Calculated properties

Ni2Pt2TiSi3 in P2; HSE06; density of states within about 0.4 eV of the Fermi energy 0.329 states/eV per atom
Sr2Pd7ZnP3 in I-4m2; r2SCAN; density of states at the Fermi level 0.39 per eV per atom
PbSm2ZrO7(110) in Ama2; r2SCAN (remark: 4f levels left out); E_vac − E_VBM 6.2 eV
Rh2CuSi in Fm-3m; r2SCAN; 11 component of the elastic stiffness tensor in Voigt notation 347 GPa; 12 component of the elastic stiffness tensor in Voigt notation 198 GPa; 44 component of the elastic stiffness tensor in Voigt notation 96.5 GPa
BaCaPdO3 in C2/m; HSE06; calculated Eg (direct) 2.40 eV; calculated band gap with SOC 2.10 eV
indium monosulfide in Pnnm; r2SCAN + spin-orbit coupling; b-axis Seebeck coefficient αb (undoped, T = 900 K) -741 uV/K; Seebeck coefficient Sc of the undoped material at 900 K -245 uV/K
zinc diselenite in Pbcn, at 300 kelvin; r2SCAN; phonon thermal conductivity along the a axis 2.3 W m⁻¹ K⁻¹; κph ∥ b 1.6 W m⁻¹ K⁻¹; lattice thermal conductivity along the c axis 2.1 W m⁻¹ K⁻¹
C18H16CuNa2O16 in P-1; r2SCAN+rVV10; mean atomic spin moment of copper including its induced spin density 1 μ_B
Fe4Ti2O9 in P-1; r2SCAN+U; heat of formation -2.3 eV atom⁻¹
Y2Ag2TeSe3 in Cm; r2SCAN+rVV10; ratio of bulk to shear moduli (K/G) 2.12; longitudinal sound velocity 3.89 km s⁻¹; transverse sound velocity 2.09 km s⁻¹; mean sound speed 2.33 km s⁻¹; θD 236 K; minimal lattice thermal conductivity (k_min) 0.52 W m⁻¹ K⁻¹
Al3Si2C2N3 in R3m, (11-20) surface; r2SCAN; E_vac − E_VBM 4.8 eV
Ag2BeGeS4 in I-4; HSE06; ion-clamped dielectric constant 5.90; refractive index 2.43; Δn 0.069; below-gap reflectance 0.174; electronic polarisability 23.4 Å³ per formula unit
1:2 ordered perovskite barium cobalt niobate; GW (G0W0 from r2SCAN); calculated band-gap energy 2.4 eV
HfSe2 on MoSeS; r2SCAN+rVV10; interlayer binding energy 15.6 meV/Å^2; interlayer spacing 3.41 Å; interface dipole potential step -0.0132 eV
PdAuIn4 in P4/mmm; r2SCAN; calculated band gap with SOC 0.00 eV
YPd4Au7 in P-1; r2SCAN; total magnetic moment per atom 0.0 Bohr magnetons per atom
Cs3Np3ZrS8 in R-3m; r2SCAN+rVV10; 3p-projected electron count per S site in the occupied bands 4.7; centre of gravity of the occupied S 3p states with respect to the top of the valence band -3.43 eV
Pm-3m SrTl(110) on F-43m ScPtSb(110); r2SCAN+rVV10 (remark: this method failed a lab check: work of separation); work of separation (WoS) 1.48 J m-2
BaBiAlS4 in P21/m, n-type conduction; r2SCAN + spin-orbit coupling; thermoelectric power at 900 K and a carrier density of 1e+18 cm⁻³ -773 uV/K; thermoelectric power at 900 K and a carrier density of 1e+19 cm⁻³ -575 uV/K; thermoelectric power at 900 K and a carrier density of 1e+20 cm⁻³ -376 uV/K; thermoelectric power at 900 K and a carrier density of 1e+21 cm⁻³ -178 uV/K
TbFeC2 in Amm2; r2SCAN; maximum atomic-sphere spin moment excluding 4f moments 1.81 μ_B
LuGaZrSn4O13 in C2/m; HSE06; calculated band-gap energy 3.5 eV
LaAgAs in P63/mmc; WC; density of states within about 0.2 eV of the Fermi energy 0.909 states/eV per atom
Ca11Mn2N10 in Cm; r2SCAN shifted to the HSE06 gap; refractive index extrapolated to infinite wavelength 2.29; ion-clamped dielectric constant 5.26; index of refraction at 589 nm 2.33; long-wavelength birefringence 0.164; birefringence at a wavelength of 589 nm 0.117; direct optical absorption onset E_onset at 1 μm⁻¹ 1.54 eV
RbHgF5 in C2/m; r2SCAN; energy above hull (E_hull) 1 meV atom⁻¹; E_coh 2.47 eV atom⁻¹; theoretical density 4.98 g/cc; formation energy with SOC -1.696 eV atom⁻¹
Pt2Ge3 in Pnma, germanium 3d core state, reference: germanium, in space group 227; r2SCAN; Fermi-referenced EB 29.03 eV; core-level shift -0.33 eV; initial-state CLS 0.01 eV; screening contribution to the core-level shift -0.33 eV
La12Cr5C15 in P-62m; r2SCAN; 11 component of the elastic stiffness tensor in Voigt notation 192 GPa; 12 component of the elastic stiffness tensor in Voigt notation 57.7 GPa; 13 component of the elastic stiffness tensor in Voigt notation 52.1 GPa; 33 component of the elastic stiffness tensor in Voigt notation 196 GPa; 44 component of the elastic stiffness tensor in Voigt notation 32.1 GPa
Pd2CuZn3Al3 in P-62m; r2SCAN; bandwidth of hyperbolic dispersion 0.00 eV; average interband contribution to Im(ε) in the 800–2500 nm range 46
YScGa2O4Se2 in I4mm; RPA@r2SCAN; heat of formation -2.5 eV atom⁻¹
RbHg3Br7 in C2/m; HSE06; calculated Eg (direct) 2.89 eV
UMo2O8 in Pban; r2SCAN; heat of formation -2.6 eV atom⁻¹
CaFe2Si2 in I4/mmm, uniaxial strain ∥ [100]: +2%; HSE06 (remark: doubtful); lowest zone-center optical phonon frequency (negative if imaginary) 140.1 1/cm
Mn4Ga2CN in P-3m1; r2SCAN; distance between the nearest manganese and carbon atoms 2.00 Å; distance between the nearest manganese and nitrogen atoms 2.02 Å; distance between the nearest manganese and gallium atoms 2.66 Å